According to r2SCAN+rVV10, C12H12CuN2O8 (P-1) has a distance to the next valence band of its spin of 0.80 eV and a distance to the valence top of the other spin of 0.34 eV.
At the r²SCAN level, LaZr2F11 (Ibam) (for T = 300 K) shows a cubic forces at classical thermal displacements percent of harmonic of 17, a four phonon percent of heat carrying phonons scattering of 29 and a tunnelling percent of conductivity of 53.
At the DFT-LDA level, NaSrSb (P63/mmc) (remark: without LO-TO splitting) shows a highest zone-center phonon of 179 cm-1.
According to r²SCAN, ScIn2 (I41/amd) has a mean Bader basin volume (Sc) of 13.4 Å³ and a mean Bader basin volume (In) of 27.2 Å³.
According to r²SCAN, TaIr7 (P4/mmm) has a density of 21.83 g/cm³, an energy above competing phases of 11 meV/atom, a cohesive energy of 7.59 eV/atom and a states at Fermi level of 0.62 per eV per atom.
According to r2SCAN+rVV10, CoSI (C2/m) has an energy above hull of 113 meV/atom, a cohesive energy of 3.45 eV/atom, a density of 5.54 g/cm³ and a formation energy with spin-orbit coupling of -0.272 eV/atom.
According to LMBJ, Ga2S2Te (Cc) has a hole mass (harmonic mean over directions) of 0.880 m_e.
At the optB86b-vdW level, Rb2CuVS4 (Fddd) shows a formation energy of -1.10 eV/atom.
According to r2SCAN+rVV10, SiAs4Se8 (F-43m) has a volume of 25.0 Å³/atom.
At the r2SCAN+U level, Fe11Ga13O32 (P-1) shows an electron effective mass of 5.20 m_e.
At the r2SCAN+rVV10 level, CuAs2F8 (C2/m) shows an energy above hull of 120 meV/atom, a cohesive energy of 3.63 eV/atom and a density of 3.66 g/cm³.
At the r2SCAN+SOC level, electrons in Ba2ZnB6O12 (P-1) shows a Seebeck coefficient at 300 K (doping 1e+18 per cm³) of -438 μV/K, a Seebeck coefficient at 300 K (doping 1e+19 per cm³) of -245 μV/K, a Seebeck coefficient at 300 K (doping 1e+20 per cm³) of -87 μV/K and a Seebeck coefficient at 300 K (doping 1e+21 per cm³) of -15 μV/K.